DFT results

hexagonal FeVN2Cl2 (P-6m2, #187) | rev-vdW-DF2 (remark: another spin order may be lower) | magnetic moment: 4.48 μB/formula unit
orthorhombic scandium magnesium carbide (Sc3MgC) (Pmmm, #47) | r²SCAN | magnetic moment: 0.00 μB/formula unit
tetragonal Ca24PdSn3O30(O2) (P4mm, #99) | r²SCANh | magnetic moment: 0.00 μB/formula unit
VWO4 (Pc) | r²SCAN | magnetic moment: 1.00 μB/formula unit
CsZn4P3 (P4/mmm) | r²SCAN+rVV10 | magnetic moment: 0.00 μB/formula unit
tetragonal uranium nickel phosphide (UNiP2) (P4/nmm, #129) | AM05 (remark: another spin order may be lower) | magnetic moment: 1.02 μB/formula unit
KPdH2 (P4/mmm) | r²SCAN | magnetic moment: 0.00 μB/formula unit
hexagonal intermetallic HfMn6Sn6 (P6/mmm, #191) | r²SCAN | magnetic moment: 0.00 μB/formula unit
MgZrAs2Se6 (P1) | r²SCAN+rVV10 | magnetic moment: 0.00 μB/formula unit
tetragonal niobium selenide (Nb2Se) (P4/nmm, #129) | r²SCAN | magnetic moment: 0.00 μB/formula unit
monoclinic Cu3GeO5 (P2/m, #10) | r²SCAN (remark: the magnetic order is undecided) | magnetic moment: 0.00 μB/formula unit
Bi2Te3-type In2Te3 (R-3m, #166) | r²SCAN+rVV10 | magnetic moment: 0.00 μB/formula unit